Within GGA-PBEsol, monoclinic Mg$_2$Be$_4$P$_3$N (Cm) is found to have a unit cell volume of 251.7 Å³ and a number of atoms in the cell of 20.
Within r²SCAN, Si5N7 (P-6) is found to have a unit cell volume (Z = 6) of 733.0 Å³.
Within GGA-PBEsol, rhombohedral In$_8$P$_5$As$_2$Sb (R3m) is found to have a cell volume V (hexagonal axes) of 1301 Å³ and a number of atoms in the cell of 48.
trigonal CdZnSSe (P3m1) was studied in GGA-PBE, where its unit cell volume (16 atoms) equals 396.6 Å³ and its volume per atom equals 24.79 Å³.
Within r²SCAN, trigonal lanthanum gallium tantalum oxide La$_3$Ga$_5$TaO$_{14}$ (P321) is found to have a cell volume V of 307.5 Å³ and a number of atoms in the cell of 23.
tetragonal Ta-Ni compound Ta$_2$Ni (I4/mmm) was studied in PET-OMat-S (machine-learned potential), where its unit cell volume equals 94.16 Å³ and its number of atoms in the cell equals 6.
orthorhombic Pd-Au-Al compound PdAu$_6$Al (Fmmm) was studied in GGA-PBEsol, where its volume of the conventional unit cell (32 atoms) equals 523.1 Å³.
orthorhombic Mo-Pd compound MoPd$_5$ (Cmmm) was studied in r2SCAN+rVV10, where its cell volume V (12 atoms) equals 176.6 Å³.